First-principles data

| formula | symmetry | theory | volume-specific absorption cross-section σ_abs/V of a small sphere in H₂O (400–700 nm) [μm²/μm³] | volume-specific absorption cross-section σ_abs/V of a small sphere in H₂O (700–1350 nm) [μm²/μm³] |
|---|---|---|---|---|
| Zn2AgMgLa4 | No. 166 | r²SCAN | 21 | 5.4 |
| Al3Ga8 | No. 12 | r²SCAN | 1.4 | 0.44 |
| InAgPdSr | No. 160 | r²SCAN | 40 | 6.1 |
| Al12Au7Ca2 | No. 147 | r²SCAN | 15 | 4.5 |
| NbPt2Cu | Pmmn | r²SCAN | 9.4 | 3.4 |
| Y8C4O3 | C2/m | r²SCAN | 19 | 8.7 |
| Gd2TcGa6 | Fm-3m | r²SCAN | 11 | 6.9 |
| Nb6AuAl | Pm-3 | r²SCAN | 11 | 3.3 |